Calculated properties

CsH4O5Ta (space group Imm2, no. 44) by DFT-r2SCAN -> total magnetic moment per atom 0.0 Bohr magnetons per atom
GeTe4Ti (space group Cmc21, no. 36) by r2SCAN+rVV10 -> total magnetic moment per atom 0.0 Bohr magnetons per atom
NiSnTi (space group F-43m, no. 216), at the lattice parameters of HfNiSn by DFT-PBE -> total magnetic moment per atom 0.0 Bohr magnetons per atom
Nb2NO6F (space group Cm) by DFT-r2SCAN -> total magnetic moment per atom 0.0 Bohr magnetons per atom
Co2Cu3Ir2Ni (space group P2, no. 3), 1:1 superlattice by DFT-r2SCAN -> total magnetic moment per atom 0.7 Bohr magnetons per atom
AuLaTe (space group P-62m, no. 189) by DFT-PBE -> total magnetic moment per atom 0.0 Bohr magnetons per atom
CuKS4Tb2 (space group Cmcm, no. 63) by DFT-r2SCAN (remark: 4f moments left out) -> total magnetic moment per atom 0.0 Bohr magnetons per atom
BaI2O6 (space group R3, no. 146) by DFT-PBE -> total magnetic moment per atom 0.0 Bohr magnetons per atom
LiTiOF3 (space group P1) by DFT-r2SCAN -> total magnetic moment per atom 0.0 Bohr magnetons per atom
CuO6Ra2Te (space group I4/mmm, no. 139) by DFT-r2SCAN -> total magnetic moment per atom 0.0 Bohr magnetons per atom
MgRh3 (space group Imm2, no. 44) by DFT-r2SCAN -> total magnetic moment per atom 0.0 Bohr magnetons per atom
CuO6V2 (space group P-1, no. 2) by DFT-r2SCAN (remark: the magnetic order is undecided) -> total magnetic moment per atom 0.1 Bohr magnetons per atom
Ba3Sc4O9 (space group I4/mmm) by DFT-r2SCAN -> total magnetic moment per atom 0.0 Bohr magnetons per atom
CrKO2 (space group Fd-3m, no. 227) by DFT-r2SCAN -> total magnetic moment per atom 0.8 Bohr magnetons per atom
CaCdMnP2 (space group P3m1, no. 156) by DFT-r2SCAN -> total magnetic moment per atom 0.0 Bohr magnetons per atom
Cs3KO (space group P63/mmc, no. 194) by DFT-PBE -> total magnetic moment per atom 0.0 Bohr magnetons per atom
MgO7Si2Sr2 (space group P21/c, no. 14) by DFT-HSE06 -> total magnetic moment per atom 0.0 Bohr magnetons per atom
LiIr (space group R3m) by DFT-r2SCAN -> total magnetic moment per atom 0.0 Bohr magnetons per atom
Al2Mg2N5Sb (space group P21, no. 4) by r2SCAN+rVV10 -> total magnetic moment per atom 0.0 Bohr magnetons per atom
matlockite-type BrCaH by HSE06+D3 -> total magnetic moment per atom 0.0 Bohr magnetons per atom
AlCoNiSi (space group P21, no. 4) by DFT-PBE -> total magnetic moment per atom 0.0 Bohr magnetons per atom
K2NiF4-type Ca2GeO4 by DFT-HSE06 -> total magnetic moment per atom 0.0 Bohr magnetons per atom
B4CTiW2 (space group P63/mmc, no. 194) by DFT-r2SCAN -> total magnetic moment per atom 0.0 Bohr magnetons per atom
RuCuBe2 (space group P4/mmm) by DFT-PBEsol -> total magnetic moment per atom 0.0 Bohr magnetons per atom
BiBr3Li2Se (space group R3m, no. 160) by optB86b-vdW -> total magnetic moment per atom 0.0 Bohr magnetons per atom
B6Co11Ni12 (space group Fm-3m, no. 225) by DFT-r2SCAN -> total magnetic moment per atom 0.7 Bohr magnetons per atom
NiO6SrW (space group P312, no. 149) by r2SCAN+U -> total magnetic moment per atom 0.0 Bohr magnetons per atom
I2PY2 (space group P-3m1, no. 164) by vdW-DF3-opt2 -> total magnetic moment per atom 0.0 Bohr magnetons per atom
KNaHg2Bi2 (space group P-4m2) by DFT-r2SCAN -> total magnetic moment per atom 0.0 Bohr magnetons per atom
F4OW (space group I4, no. 79) by r2SCAN+U+rVV10 -> total magnetic moment per atom 0.0 Bohr magnetons per atom
MnNa2S4Tl3 (space group P1, no. 1) by DFT-r2SCAN -> total magnetic moment per atom 0.0 Bohr magnetons per atom
Li3O2PS2 (space group Pbca, no. 61) by r2SCAN+rVV10 -> total magnetic moment per atom 0.0 Bohr magnetons per atom